{"compound": "indium monoselenide", "space_group": "No. 160", "system": "nanosheet, 1-layer", "method": "PET-OMat-S+D3(BJ) (machine-learned potential)", "energy of cleavage [J/m²]": 0.3}
{"compound": "hafnium nickel nitride Hf₂NiN", "space_group": "No. 63", "method": "DFT (r2SCAN)", "density [g cm⁻³]": 12.79, "atomisation energy per atom [eV/atom]": 6.67, "density of states at the Fermi energy [per eV per atom]": 0.52}